Simulation summary

Q: What does r2SCAN with HSE06 band edges give for antisite Ge on the Zn sublattice (Ge_Zn) in wurtzite-stannite copper zinc germanium sulfide (in the growth that favours it most) (remark: further charges may be stable)?
A: The midgap formation energy is 1.01 eV.

Q: What does r2SCAN with HSE06 band edges give for I at the Te position (I_Te) in Be4Te3Se in No. 115 (site 2f at 0.5 0.5 0.26, in the growth that favours it most)?
A: The midgap formation energy is 1.24 eV.

Q: What does r2SCAN with HSE06 band edges give for Ca at the Rb position (Ca_Rb) in RbH2PO3 (rubidium dihydrogen phosphite) in No. 14 (site 4e at 0.05 0.02 0.23, in equilibrium with the phases into which the crystal would decompose)?
A: The midgap formation energy is 1.30 eV.

Q: What does r2SCAN with HSE06 band edges give for Cu vacancy in AgCu2PSe4 in I-42m (in the growth that favours it most)?
A: The midgap formation energy is -0.31 eV.

Q: What does r2SCAN+rVV10 with HSE06 band edges give for P at the S position (P_S) in rhombohedral tungsten disulfide (site 3a at 0 0 0.42, in the growth that favours it most)?
A: The midgap formation energy is 0.43 eV.

Task: estimate the r2SCAN with HSE06 band edges result for Cl on O's site in Y2WO6 in P212121 (site 4a at 0.18 0.64 0.82, in the growth that favours it most) (remark: further charges may be stable).
Answer: midgap formation energy 0.18 eV

Task: estimate the r2SCAN with HSE06 band edges result for Ag on Sr's site in Sr2YAg5S6 in C2/m (in the growth that favours it most) (remark: further charges may be stable).
Answer: midgap formation energy 0.33 eV

Task: estimate the r2SCAN with HSE06 band edges result for Ga at the Sn position (Ga_Sn) in Ca2Al2Sn2O9 in No. 60 (in the growth that favours it most).
Answer: midgap formation energy 0.84 eV